Formula  Space group  Theory  Electronic permittivity  Ionic permittivity  Refractive index  Birefringence  Reflectance below the gap  Electronic polarisability [Å³ per formula unit]
CuH₁₀C₁₀P₂O₂I  C2  r2SCAN and r2SCAN+rVV10  3.52  0.52  1.88  0.279  0.093  34.3